RbAuH4 in C2/c; r2SCAN meta-GGA; average Bader volume of Rb: 28.6 Å³; average Bader volume of Au: 30.7 Å³; average Bader volume of H: 10.9 Å³
AgPaCl6 in C2/m; r²SCAN+rVV10; average Bader volume of Ag: 18.8 Å³; average Bader volume of Pa: 17.6 Å³; average Bader volume of Cl: 30.3 Å³
Sc(TeO3)F in Pnna; r2SCAN meta-GGA; average Bader volume of Sc: 8.4 Å³; average Bader volume of Te: 18.8 Å³; average Bader volume of O: 15.0 Å³; average Bader volume of F: 16.4 Å³
triclinic (C₁₂H₁₄N₂)Br₂ in No. 2; r²SCAN+rVV10; average Bader volume of C: 10.5 Å³; average Bader volume of H: 5.8 Å³; average Bader volume of N: 10.4 Å³; average Bader volume of Br: 41.9 Å³
tetragonal ScZr₂Ru in No. 99; r2SCAN meta-GGA; average Bader volume of Sc: 12.4 Å³; average Bader volume of Zr: 21.8 Å³; average Bader volume of Ru: 25.8 Å³
cubic TlPd₃O₄ in No. 225; r2SCAN meta-GGA; average Bader volume of Tl: 21.5 Å³; average Bader volume of Pd: 16.3 Å³; average Bader volume of O: 10.2 Å³
tetragonal Zr₂FeIn in No. 123; r2SCAN meta-GGA; average Bader volume of Zr: 16.6 Å³; average Bader volume of Fe: 18.9 Å³; average Bader volume of In: 26.2 Å³
Ag2AuZn5 in I4/mmm; r2SCAN meta-GGA; average Bader volume of Ag: 17.5 Å³; average Bader volume of Au: 21.0 Å³; average Bader volume of Zn: 13.1 Å³
TaNi9In2 in P4/mmm; r2SCAN meta-GGA; average Bader volume of Ta: 12.4 Å³; average Bader volume of Ni: 12.0 Å³; average Bader volume of In: 14.1 Å³
RbTaTeO6 in P-31c; r2SCAN meta-GGA; average Bader volume of Rb: 27.4 Å³; average Bader volume of Ta: 9.3 Å³; average Bader volume of Te: 8.7 Å³; average Bader volume of O: 16.6 Å³
tetragonal LaCu₄Zn₈ in No. 139; r2SCAN meta-GGA; average Bader volume of La: 21.0 Å³; average Bader volume of Cu: 13.7 Å³; average Bader volume of Zn: 14.6 Å³
Ba2TiSe3S in Immm; r²SCAN+rVV10; average Bader volume of Ba: 27.0 Å³; average Bader volume of Ti: 9.3 Å³; average Bader volume of Se: 34.9 Å³; average Bader volume of S: 25.2 Å³
orthorhombic TiV₃W₄ in No. 47; r2SCAN meta-GGA; average Bader volume of Ti: 9.5 Å³; average Bader volume of V: 10.3 Å³; average Bader volume of W: 19.4 Å³
triclinic C₃H₇KN₈O₄ in No. 2; r²SCAN+rVV10; average Bader volume of K: 19.6 Å³; average Bader volume of C: 5.6 Å³; average Bader volume of O: 18.6 Å³; average Bader volume of N: 12.4 Å³; average Bader volume of H: 2.5 Å³
triclinic PdC₆N₄H₈Cl₂ in No. 2; r²SCAN+rVV10; average Bader volume of Pd: 18.1 Å³; average Bader volume of C: 10.9 Å³; average Bader volume of N: 11.4 Å³; average Bader volume of H: 5.1 Å³; average Bader volume of Cl: 29.3 Å³
orthorhombic Be₂B₂₄C in No. 21; r2SCAN meta-GGA; average Bader volume of Be: 1.9 Å³; average Bader volume of B: 7.3 Å³; average Bader volume of C: 13.5 Å³